Computed values

When the complex formed by silicon on the nitrogen site and a boron substitutional on silicon (SiN–BSi) in β-Si₃N₄ is calculated with HSE06 hybrid DFT (remark: B_Si–Si_N(-2) can rearrange into a lower defect; B_Si–Si_N can rearrange into a lower defect; shallow levels aren't counted), the lowest charge at which the defect is stable is -2 e.

When C on O's site in beta-Ga2O3 (C2/m) is calculated with HSE06 hybrid DFT (remark: shallow levels aren't counted), the lowest charge at which the defect is stable is -2 e.